DFT results

Task: estimate the r2SCAN result for CsScSSe (R3m, No. 160).
Answer: lowest zone-centre optic mode frequency (negative when imaginary) 64.60 cm-1, orientation-averaged phonon thermal conductivity at room temperature 3.183 W/mK, in-plane (⊥ c) lattice thermal conductivity at room temperature 3.576 W/mK, κL along the c axis at room temperature 2.397 W/mK and orientation-averaged phonon thermal conductivity at room temperature for isotopically pure material 3.209 W/mK

Q: What does r2SCAN with spin–orbit coupling give for hole transport in Ti2Pt2GaSb (I-42d, No. 122) (remark: The undoped crystal's own electrons and holes change the coefficient by 10 μV/K or more up to 10¹⁸ per cm³ at 600 K and up to 10¹⁹ at 900 K, and the second set's often at heavier doping and lower temperature too. Those values hang on the gap, and on giving electrons and holes the same relaxation time. HSE06 gives these bands a gap of 1.34 eV)?
A: The 900 K Seebeck coefficient when doped to 1e+18 carriers per cubic centimeter is 9 μV/K, the 900 K Seebeck coefficient when doped to 1e+19 carriers per cubic centimeter is 424 μV/K, the 900 K Seebeck coefficient when doped to 1e+20 carriers per cubic centimeter is 359 μV/K and the 900 K Seebeck coefficient when doped to 1e+21 carriers per cubic centimeter is 169 μV/K.

Task: estimate the r2SCAN result for Sc4GaSnN (Cmcm, No. 63).
Answer: theoretical Eg (with SOC) 0.00 eV

Task: estimate the PBEsol result for MgCdCa2O4 (R3m, No. 160).
Answer: volume 15.7 Å³/atom

Q: What does HSE06 give for Mg on Al's site next to Ti on Al's site in α-Al2O3 (R-3c)?
A: The binding energy Eb (> 0 is attractive) for EF at the VBM is -0.08 eV, the binding energy Eb (> 0 is attractive) for EF at midgap is 0.57 eV, the binding energy Eb (> 0 is attractive) for EF at the CBM is -0.46 eV and the binding energy Eb (> 0 is attractive) for neutral defects is 3.95 eV.

Task: estimate the r2SCAN+U+rVV10 result for RbTl2MoBr8 (P2/m, No. 10).
Answer: ⟨q_Bader⟩(Rb) 0.85 e, ⟨q_Bader⟩(Tl) 0.85 e, ⟨q_Bader⟩(Mo) 1.56 e and ⟨q_Bader⟩(Br) -0.51 e

Q: What does r2SCAN give for RbTlGeSe2S (C2/m, No. 12)?
A: The non-SOC r2SCAN band gap is 1.81 eV.

Q: What does MACE-MPA-0 (machine-learned potential) give for the neutral P vacancy in La3PSe2 (Immm, No. 71) (pure-element reservoirs, 30-atom supercell)?
A: The energy of formation is 3.98 eV.